DFT results

- Sn<sub>3</sub>Se<sub>2</sub>S in Immm: r²SCAN+rVV10 states at the Fermi level per eV per atom of its element (Sn 5s) 0.003, states at the Fermi level per eV per atom of its element (Sn 5p) 0.013, states at the Fermi level per eV per atom of its element (Se 4p) 0.004, states at the Fermi level per eV per atom of its element (S 3p) 0.004
- Al<sub>5</sub>CuY<sub>6</sub> in Cmmm: r2SCAN states at the Fermi level per eV per atom of its element (Y 4d) 0.61, states at the Fermi level per eV per atom of its element (Cu 3d) 0.19, states at the Fermi level per eV per atom of its element (Al 3p) 0.20
- Pt<sub>7</sub>ZrCa<sub>2</sub>P<sub>3</sub> in I-4m2: r2SCAN states at the Fermi level per eV per atom of its element (Ca 3d) 0.17, states at the Fermi level per eV per atom of its element (Zr 4d) 0.24, states at the Fermi level per eV per atom of its element (Pt 5d) 0.30, states at the Fermi level per eV per atom of its element (P 3p) 0.30
- Zr10CoSb5 in I422: r2SCAN states at the Fermi level per eV per atom of its element (Zr 4d) 0.67, states at the Fermi level per eV per atom of its element (Co 3d) 0.36, states at the Fermi level per eV per atom of its element (Sb 5s) 0.008, states at the Fermi level per eV per atom of its element (Sb 5p) 0.080
- Rh<sub>3</sub>Sr<sub>2</sub>As<sub>2</sub> in C2/m: r2SCAN states at the Fermi level per eV per atom of its element (Sr 4d) 0.18, states at the Fermi level per eV per atom of its element (Rh 4d) 0.67, states at the Fermi level per eV per atom of its element (As 4s) 0.022, states at the Fermi level per eV per atom of its element (As 4p) 0.31
- VTi<sub>2</sub>Sb in P4<sub>2</sub>/mmc: r2SCAN states at the Fermi level per eV per atom of its element (Ti 3d) 1.37, states at the Fermi level per eV per atom of its element (V 3d) 0.92, states at the Fermi level per eV per atom of its element (Sb 5s) 0.019, states at the Fermi level per eV per atom of its element (Sb 5p) 0.12
- Y3Rh2IrIn3 in P-62m: r2SCAN states at the Fermi level per eV per atom of its element (Y 4d) 0.64, states at the Fermi level per eV per atom of its element (Rh 4d) 0.38, states at the Fermi level per eV per atom of its element (Ir 5d) 0.49, states at the Fermi level per eV per atom of its element (In 5s) 0.039, states at the Fermi level per eV per atom of its element (In 5p) 0.54
- Ga<sub>3</sub>Au<sub>4</sub>La<sub>2</sub>Sb in P-4m2: r2SCAN states at the Fermi level per eV per atom of its element (La 5d) 0.70, states at the Fermi level per eV per atom of its element (La 4f) 0.10, states at the Fermi level per eV per atom of its element (Au 5d) 0.11, states at the Fermi level per eV per atom of its element (Ga 4s) 0.073, states at the Fermi level per eV per atom of its element (Ga 4p) 0.41, states at the Fermi level per eV per atom of its element (Sb 5s) 0.050
- Sn<sub>5</sub>La<sub>4</sub>Ge<sub>2</sub> in P2/m: r2SCAN states at the Fermi level per eV per atom of its element (La 5d) 0.42, states at the Fermi level per eV per atom of its element (La 4f) 0.096, states at the Fermi level per eV per atom of its element (Sn 5s) 0.052, states at the Fermi level per eV per atom of its element (Sn 5p) 0.26, states at the Fermi level per eV per atom of its element (Ge 4s) 0.065, states at the Fermi level per eV per atom of its element (Ge 4p) 0.18
- Zr<sub>2</sub>FeSrN<sub>4</sub> in Cmcm: r2SCAN states at the Fermi level per eV per atom of its element (Sr 4d) 0.085, states at the Fermi level per eV per atom of its element (Fe 3d) 0.82, states at the Fermi level per eV per atom of its element (Zr 4d) 0.40, states at the Fermi level per eV per atom of its element (N 2p) 0.098
- WPtCu in P4/nmm: r2SCAN states at the Fermi level per eV per atom of its element (W 5d) 0.51, states at the Fermi level per eV per atom of its element (Pt 5d) 0.26, states at the Fermi level per eV per atom of its element (Cu 3d) 0.16
- PtPdRhMn in Pmmm: r2SCAN states at the Fermi level per eV per atom of its element (Mn 3d) 0.22, states at the Fermi level per eV per atom of its element (Rh 4d) 1.27, states at the Fermi level per eV per atom of its element (Pd 4d) 0.70, states at the Fermi level per eV per atom of its element (Pt 5d) 0.76
- RhPtBi6 in C2/m: r²SCAN+rVV10 states at the Fermi level per eV per atom of its element (Rh 4d) 0.80, states at the Fermi level per eV per atom of its element (Pt 5d) 0.45, states at the Fermi level per eV per atom of its element (Bi 6s) 0.096, states at the Fermi level per eV per atom of its element (Bi 6p) 0.40
- Fe<sub>2</sub>As<sub>3</sub>Se in Pm: r2SCAN states at the Fermi level per eV per atom of its element (Fe 3d) 0.40, states at the Fermi level per eV per atom of its element (As 4s) 0.006, states at the Fermi level per eV per atom of its element (As 4p) 0.078, states at the Fermi level per eV per atom of its element (Se 4p) 0.082
- RuB in P6<sub>3</sub>/mmc: r2SCAN states at the Fermi level per eV per atom of its element (Ru 4d) 0.40, states at the Fermi level per eV per atom of its element (B 2p) 0.044
- YbMnIrGe2 in I-4m2: r2SCAN states at the Fermi level per eV per atom of its element (Yb 5d) 0.36, states at the Fermi level per eV per atom of its element (Yb 4f) 2.38, states at the Fermi level per eV per atom of its element (Mn 3d) 0.47, states at the Fermi level per eV per atom of its element (Ir 5d) 0.47, states at the Fermi level per eV per atom of its element (Ge 4s) 0.022, states at the Fermi level per eV per atom of its element (Ge 4p) 0.23